First-principles data

Formula, Symmetry, Functional, Remark, Net magnetic moment [μB/formula unit]
Fe-Zn compound Fe3Zn, Cmmm, r2SCAN, -, 0.00
manganese cobalt germanide Mn2Co3Ge, P-3m1, LDA, -, 8.98
niobium triselenide (NbSe3), P2_1/m, r2SCAN+rVV10, -, 0.00
barium nickel phosphide BaNi2P2, I4/mmm, r2SCAN, -, 0.00
CsBiGeS4, P21, r2SCAN+rVV10, -, 0.00
VS2, C2/m, r2SCAN+rVV10, -, 1.00
Gd2BiO2, I4/mmm, HSE06, other calculations of this phase find no net moment, 14.00
rubidium telluride Rb2Te2, P-62m, r2SCAN+rVV10, -, 0.00
Ti2Mn4Al3, P-3m1, LDA, other calculations of this phase find no net moment, 2.98
magnesium hafnium fluoride MgHfF6, Fm-3m, HSEsol, -, 0.00
RuMg6S6O2, I4/mmm, r2SCAN, another spin order may be lower, 2.00
sodium barium vanadium oxide Na2BaV2O7, Cmcm, r2SCAN, -, 0.00
SBrF6B, Pnma, r2SCAN+D4, -, 0.00
dimanganese silicate (Mn2SiO4), R-3, r2SCAN, -, 0.00
D03 W3Ta, -, r2SCAN+rVV10, -, 0.00
Co-Pt-Cu compound CoPt2Cu, R3m, HSE06, another spin order may be lower, 2.22
Na2PdS2, Cmc21, r2SCAN+rVV10, -, 0.00
Na3MoO4, Pmn21, r2SCAN+U+rVV10, -, 0.00
barium platinum boride BaPt6B4, P6/mmm, r2SCAN, -, 0.00
Ba2CeUAs4, P2/m, r2SCAN+rVV10, -, 0.00
lanthanum cobalt aluminum silicide La3CoAl3Si2, P-62m, r2SCAN, -, 0.00
GaCdSbTe, Pmn2_1, HSE06, -, 0.00
europium nickel antimonide EuNi4Sb2, P4_2/mnm, r2SCAN, another spin order may be lower, 7.05
Y-Mg-Fe compound YMgFe2, P4/nmm, r2SCAN, the magnetic order is undecided, 5.3